Calculated properties

DFT (r2SCAN) run on Gd3Co2Ge3 (No. 63) finished: formation energy relative to the convex hull = 17 meV atom⁻¹, atomization energy per atom = 4.82 eV per atom, density of states at the Fermi energy = 0.32 per eV per atom, bare Sommerfeld coefficient = 6.00 mJ/(mol K²), volumetric mass density = 8.53 g cm⁻³
DFT (r2SCAN) run on BaMg2PtGe (No. 107) finished: formation energy relative to the convex hull = 74 meV atom⁻¹, atomization energy per atom = 3.69 eV per atom, density of states at the Fermi energy = 0.46 per eV per atom, bare Sommerfeld coefficient = 5.40 mJ/(mol K²), volumetric mass density = 6.35 g cm⁻³, ΔHf (incl. SOC) = -0.666 eV per atom